{"compound": "ordered Zn0.25Cd0.75O", "space_group": "Pmmm", "method": "r²SCAN", "lowest ω_opt(Γ) (< 0 if imaginary) [cm-1]": -112.7}